r2SCAN predicts that CaIrZn4 [Pmma] has a shear modulus of 30.6 GPa, an elastic modulus of 79.8 GPa, a Poisson's ratio of 0.31, a ρ of 7.54 g/cm³, a hydrostatic bulk modulus of 68.6 GPa and an elastic anisotropy index Aᵁ of 0.38.
r2SCAN+rVV10 gives K2Ag2SnSe4 [P2/c] a shear modulus of 11.3 GPa, an elastic modulus of 29.9 GPa, a Poisson's ratio of 0.32, a ρ of 4.89 g/cm³, a hydrostatic bulk modulus of 28.0 GPa and an elastic anisotropy index Aᵁ of 0.99. In the lab, K2Ag2SnSe4 (monoclinic) shows a density of 4.845 g/cm³ (single crystal, X-ray density).
r2SCAN gives ScAsS [Pnma] a shear modulus of 61 GPa and an elastic modulus of 151 GPa.
r2SCAN predicts that YScRh2 [Fm-3m] has a shear modulus of 42.1 GPa, an elastic modulus of 114 GPa, a Poisson's ratio of 0.35, a ρ of 7.72 g/cm³, a hydrostatic bulk modulus of 131 GPa and an elastic anisotropy index Aᵁ of 0.00.
r2SCAN+U gives V2Si4O11 [P-1] a shear modulus of 53 GPa and an elastic modulus of 135 GPa.
r2SCAN predicts that Sr4PbPt4O11 [P-1] has a shear modulus of 46.6 GPa, an elastic modulus of 120 GPa, a Poisson's ratio of 0.29, a ρ of 8.76 g/cm³, a hydrostatic bulk modulus of 94.5 GPa and an elastic anisotropy index Aᵁ of 0.27.
r2SCAN gives TbNiSn [Pnma] a shear modulus of 45 GPa and an elastic modulus of 117 GPa.
r2SCAN gives Ta4CoZn [P4/mcc] a shear modulus of 99.7 GPa, an elastic modulus of 258 GPa, a Poisson's ratio of 0.29, a ρ of 14.7 g/cm³, a hydrostatic bulk modulus of 208 GPa and an elastic anisotropy index Aᵁ of 0.11.